DFT results

According to PET-OMAD-S (machine-learned potential), SrHSBr [P63mc, no. 186] has a unit-cell volume of 216.4 Å³ and a number of atoms in the cell of 8.
At the PET-MAD-S 1.6 (machine-learned potential) level, La2PtAu [Amm2, no. 38] shows a unit-cell volume (8 atoms) of 210.2 Å³.
According to DFT-PBE, IrPtCu2Al8 [P422, no. 89] has a unit-cell volume of 186.8 Å³, a number of atoms in the cell of 12 and a volume per atom of 15.57 Å³.
At the DFT-PBEsol level, In3GaAs2N2 [Pm, no. 6] shows a unit-cell volume of 316.5 Å³ and a number of atoms in the cell of 16.
According to DFT-r2SCAN, C14 Laves phase BaMg2 has a unit-cell volume (12 atoms) of 405.5 Å³ and a volume per atom of 33.79 Å³.
At the PET-OMat-S (machine-learned potential) level, Cd5S2Se2Te [I-4m2] shows a unit-cell volume of 590.3 Å³, a number of atoms in the cell of 20 and a volume per atom of 29.52 Å³.
At the r2SCAN+D3(BJ) level, BaRuP [P4/nmm] shows a unit-cell volume of 160.8 Å³, a number of atoms in the cell of 6 and a volume per atom of 26.80 Å³.
At the PET-OMat-S+D3(BJ) (machine-learned potential) level, SbSBr [Pnma] shows a unit-cell volume of 313.4 Å³ and a number of formula units Z of 4.